Simulation summary

With r2SCAN+rVV10, we obtain for CuAgNiCo (Pmm2) a unit cell volume of 50.09 Å³, a number of formula units Z of 1 and a volume per atom of 12.52 Å³.

With SOGGA, we obtain for CrMgO2 (P4/mmm) (remark: not the ground state) a unit cell volume (4 atoms) of 38.21 Å³.